Formula, Symmetry, Functional, Remark, Result
Ni2CuIn2, P3m1, LDA, -, unit cell volume (Z = 1) 74.86 Å³
Zr3In, P6_3/mmc, GGA-PBEsol, -, cell volume V 172.1 Å³; number of atoms in the cell 8
ordered SiS0.5Te1.5, Cm, rVV10, -, unit cell volume 395.1 Å³; number of atoms in the cell 12
WB4, Immm, MACE-MPA-0 (machine-learned potential), -, volume of the unit cell 86.43 Å³; number of formula units Z 2; volume per atom 8.643 Å³
BPSe4, I-4, PET-OMAD-S (machine-learned potential), -, unit cell volume (Z = 2) 265.9 Å³
PrHI2, P63/mmc, r2SCAN+D3(BJ), -, conventional cell volume 228.3 Å³; number of formula units Z 2; volume per atom 28.54 Å³
PtCoSi2, Pmn2_1, GGA-PBE, -, unit cell volume 108.6 Å³; number of atoms in the cell 8; volume per atom 13.58 Å³
MgZn2O3, Cmc21, HSE, -, unit cell volume (24 atoms) 285.4 Å³
BaIrGeO6, P312, r²SCAN, not the ground state, unit cell volume 131.3 Å³; number of atoms in the cell 9; volume per atom 14.59 Å³
4H-BaCrO3, P6_3/mmc, r2SCAN+U, -, unit cell volume 257.0 Å³; number of atoms in the cell 20
Lu4Au3Li, P4/mmm, GGA-PBEsol, -, unit-cell volume 171.4 Å³; number of atoms in the cell 8
CsV3Sb4As, P6/mmm, r²SCAN, -, unit-cell volume (9 atoms) 243.4 Å³
LiP, P2_1/c, r²SCAN, -, volume of the unit cell 250.6 Å³; number of formula units Z 8
corundum-type Mg4Ta2O9, -, r²SCAN, -, unit cell volume 321.9 Å³; number of formula units Z 2
K3Ta2AsS11, Cc, rev-vdW-DF2, -, volume of the unit cell (68 atoms) 1656 Å³; volume per atom 24.35 Å³
RbLaHf2O6, Amm2, HSEsol, -, unit cell volume (20 atoms) 274.6 Å³
Mo2CrN, P6_3/mmc, PET-OMat-S (machine-learned potential), -, cell volume (8 atoms) 100.9 Å³; volume per atom 12.61 Å³
LiScAuTl, F-43m, LDA, -, volume of the conventional unit cell 279.1 Å³; number of formula units Z 4
InGeAsO6, P-31c, r2SCAN+rVV10, -, volume of the unit cell (Z = 2) 187.2 Å³
Ni2GeTe5, P3m1, r2SCAN+rVV10, -, unit cell volume 1910 Å³; number of formula units Z 10; volume per atom 23.87 Å³
CuMg2InSe4, I-42m, r²SCAN, -, cell volume V (Z = 2) 407.0 Å³
PbZn2CdSe2Te2, Cm, r²SCAN, -, cell volume 468.2 Å³; number of atoms in the cell 16
Cu3OF5, P1, r²SCAN, -, cell volume (18 atoms) 197.1 Å³; volume per atom 10.95 Å³
AgPtO3, Cmmm, r²SCAN, -, unit-cell volume 241.0 Å³; number of atoms in the cell 20
Bi2I4O13, P2_12_12_1, PBE+D3, -, volume of the conventional unit cell 1206 Å³; number of formula units Z 4
Rb2WTlF6, Fm-3m, MACE-MPA-0 (machine-learned potential), -, conventional cell volume (40 atoms) 882.7 Å³
simple cubic Sn, -, r²SCAN, -, unit cell volume 28.53 Å³; number of atoms in the cell 1
Li6NCl3, P-3m1, TPSS, -, unit cell volume 143.1 Å³; number of atoms in the cell 10
HfZrC, P3m1, r²SCAN, -, volume of the conventional unit cell (3 atoms) 50.88 Å³
C10H22N4O10, C2, r2SCAN+rVV10, -, unit cell volume (Z = 2) 778.3 Å³
rock-salt CdTe, Fm-3m, GGA-PBE, -, volume of the unit cell 229.8 Å³; number of formula units Z 4; volume per atom 28.73 Å³
LuVO3, Pnma, HSE, -, unit cell volume (Z = 4) 218.7 Å³